r2SCAN+rVV10 gives LiBGeO₄ (I4̄) a theoretical band gap of 5.32 eV.

PW91 gives TiCuAl₂ (P4/mmm) a formation energy of -0.40 eV per atom.

r2SCAN predicts that Fe₄Co₅Ga (C2/m) has a largest atomic moment of 3.07 μB, a magnetisation of 2.03 T, a size of the spin polarisation at Fermi level of 83 % and a lead of parallel spins over the best other order of 172 meV per magnetic atom.

r2SCAN, averaged at 300 K predicts that wurtzite MnO has a mean hole mass of 3.44 mₑ.

PET-OMAD-S (machine-learned potential) predicts that Ba₃SrS₄ (Pm3̄m) has a bulk modulus of 45 GPa.

r2SCAN+rVV10 gives IrSbSe (Pmn2₁) a formation energy of -0.52 eV per atom.

PBE predicts that Ir₂B (Fm3̄m) has a volume of 12.6 Å³ per atom.

BLYP+D3(BJ) predicts that NaLi₅Sb₂ (P3m1) has a volume of 18.6 Å³ per atom.